CoRu3 (P63/mmc)
functional: r2SCAN
largest atomic moment: 1.34 μB
magnetisation: 0.00 T
size of the spin polarisation at Fermi level: 0.00 %
lead of parallel spins over the best other order: -36 meV per magnetic atom

MoCrB2 (No. 109)
functional: r2SCAN
largest atomic moment: 1.08 μB
magnetisation: 0.00 T
size of the spin polarisation at Fermi level: 0.00 %
lead of parallel spins over the best other order: -30.2 meV per magnetic atom

Y2Si (No. 62)
functional: r2SCAN
largest atomic moment: 0.39 μB
magnetisation: 0.28 T
size of the spin polarisation at Fermi level: 6 %
lead of parallel spins over the best other order: 35 meV per magnetic atom

ErFeZn2 (No. 2)
functional: r2SCAN
remark: 4f moments left out
largest atomic moment: 2.86 μB
magnetisation: 0.45 T
size of the spin polarisation at Fermi level: 16 %

Sr2YFeO6 (No. 14)
functional: r²SCAN+U
largest atomic moment: 2.72 μB
magnetisation: 0.00 T
lead of parallel spins over the best other order: -9 meV per magnetic atom

TiVO3 (No. 161)
functional: r2SCAN
largest atomic moment: 1.76 μB
magnetisation: 0.00 T
lead of parallel spins over the best other order: -116 meV per magnetic atom

Ni2WO6 (No. 143)
functional: r²SCAN+U
largest atomic moment: 1.71 μB
magnetisation: 0.00 T
lead of parallel spins over the best other order: -10 meV per magnetic atom

CrNb9O7 (No. 123)
functional: r2SCAN
largest atomic moment: 3.05 μB
magnetisation: 0.00 T
size of the spin polarisation at Fermi level: 0.00 %
lead of parallel spins over the best other order: -10.2 meV per magnetic atom

BaGdO (P21/c)
functional: r2SCAN
largest atomic moment: 6.92 μB
magnetisation: 0.00 T
size of the spin polarisation at Fermi level: 5 %

Co2Rh3Be2Al2 (No. 139)
functional: r2SCAN
largest atomic moment: 1.95 μB
magnetisation: 0.00 T
size of the spin polarisation at Fermi level: 0.00 %
lead of parallel spins over the best other order: -4.2 meV per magnetic atom

TiNbO3 (R-3)
functional: r2SCAN
remark: the magnetic order is undecided
largest atomic moment: 0.23 μB
magnetisation: 0.00 T
size of the spin polarisation at Fermi level: 0.00 %
lead of parallel spins over the best other order: -1 meV per magnetic atom

Rb3Pd4F12 (Im-3m)
functional: r2SCAN
largest atomic moment: 0.92 μB
magnetisation: 0.00 T
size of the spin polarisation at Fermi level: 0.00 %
lead of parallel spins over the best other order: -132 meV per magnetic atom